Computed values

Crystal; Symmetry; Case; Functional; Remark; Result
Ba4TeSeI2; P2/m; at 300 K; r2SCAN+rVV10; "metallic, and in good metals electrons carry most of the heat; the lattice part leaves out scattering by electrons, so may be too high"; "a-axis lattice thermal conductivity 5.9 W/m-K; κ_lat (b axis) 6.2 W/m-K; κ_lat (c axis) 5.3 W/m-K"
TaYN; Pmmn, orthorhombic; -; r²SCAN; -; "D_calc 9.85 g/cm³; formation energy with respect to competing phases 64 meV atom⁻¹; energy of cohesion 6.87 eV per atom; DOS at EF 0.48 per eV per atom"